Simulation summary

Q: What does PET-OMat-S (machine-learned potential) give for RbCo2As2 [I4/mmm]?
A: The unit cell volume is 208.9 Å³ and the number of atoms in the cell is 10.

Q: What does r²SCAN+rVV10 give for BrF [Pnma]?
A: The unit cell volume is 174.4 Å³, the number of formula units Z is 4 and the volume per atom is 21.80 Å³.